DFT results

PET-MAD-S 1.6 (machine-learned potential) gives monoclinic intermetallic Ca2Au2Cd3 (C2/m) a wavenumber of the lowest-lying optical phonon at the Brillouin zone centre (negative if imaginary) of 56.75 cm-1.
r2SCAN+SOC gives rhombohedral intermetallic Sc2HfCo9 (R-3m) a magnetic anisotropy energy density of 3.75 MJ/m³, a magneto-crystalline anisotropy energy E_MCA of 0.41 meV per magnetic atom, a μ₀H_a of 11 T, a dimensionless magnetic hardness (κ) of 2.46, a theoretical maximum energy product of 155 kJ/m³ and a magnetization due to electron spin of 0.88 T.
MACE-MPA-0 (machine-learned potential) gives AlCo3Ag (R3m) a Hill-averaged shear modulus GH of 61.60 GPa, a VRH Young's modulus of 161.7 GPa, an elastic stiffness coefficient c11 of 257.0 GPa, an elastic stiffness coefficient c12 of 112.6 GPa, an elastic stiffness coefficient c13 of 74.29 GPa and an elastic stiffness coefficient c33 of 256.9 GPa.
r2SCAN+rVV10 predicts that triclinic CsTe2Se (P-1) has a cell volume per atom of 40.3 A^3/atom.
r2SCAN+rVV10 predicts that BL RhNiTe4 (remark: this method failed a lab check: work of separation) has a work of separation of 0.734 J m⁻².
HSEsol gives orthorhombic CsRbMgCdSb2 (Pmm2) (superlattice period 1 + 1) a cell volume per atom of 34.3 A^3/atom.
r2SCAN with HSE06 band edges gives a nitrogen atom occupying an oxygen lattice site (N_O) in tetragonal KNa2O(OH) (I4mm) (2a position (0, 0, 0.36), optimal growth conditions for forming this defect) a ΔHf (EF = E_VBM + Eg/2) of 2.25 eV.
r2SCAN+rVV10 gives triclinic RbKSnSe2S (P-1) a conduction-band effective mass at 15° from [01−1] of 0.38 m_e, a conduction-band effective mass at 20° from [1−1−1] of 0.45 m_e and a conduction-band effective mass at 15° from [101] of 0.55 m_e.
HSE06 predicts that rhombohedral yttrium hafnium tantalum nitride Y3Hf3TaN8 (R-3m) has a calculated SOC-corrected band gap of 0.00 eV.
r2SCAN+U predicts that BaYCuFeO5 (P4mm) has a maximum atomic magnetic moment μ_max of 3.71 Bohr magnetons, a volume magnetization μ0M of 0.00 T and a ferromagnetic stabilization energy relative to the lowest competing magnetic order of -122 meV per magnetic atom.
r2SCAN predicts that monoclinic cobalt manganese selenide Co2MnSe4 (C2/m) (600 K) (remark: metallic, and in good metals electrons carry most of the heat; the lattice part leaves out scattering by electrons, so may be too high) has a κL along a in a single 100 nm grain of 1.3 W/m·K, an intragranular κ_lat along the b axis (grain size 100 nm) of 2.5 W/m·K and an intragranular κ_lat along the c axis (grain size 100 nm) of 1.8 W/m·K.
When CuScSe2 (trigonal, P-3) is measured, the density is 5.39 g/cm³ (X-ray). r2SCAN gives CuScSe2 (C2/m) an energy above the hull (EAH) of 35 meV atom⁻¹, a crystal binding energy relative to isolated atoms of 4.50 eV/atom and a ρ of 5.26 g/cc.